DFT results

Within Boltzmann equation in r2SCAN+U, Ni34Ti3O40 in I4/mmm (remark: without scattering by spins) is found to have an average lattice thermal conductivity at room temperature (r2SCAN+U) of 15.5 W/m-K. Within Boltzmann equation in r2SCAN+U, CuTmO₂ in R3̄m (temperature: 300) is found to have an average lattice thermal conductivity at room temperature (r2SCAN+U) of 23.4 W/m-K, a lattice thermal conductivity along the least conductive direction at room temperature (BTE, r2SCAN+U) of 21.86 W/m-K, a ratio of maximum to minimum directional lattice thermal conductivity at room temperature from the Boltzmann transport equation with r2SCAN+U of 1.21, a mean phonon Γ/ω at room temperature (r2SCAN+U BTE) of 1.31 % and a coherence fraction κ_C/κ_L at room temperature (r2SCAN+U, BTE) of 0.40 %.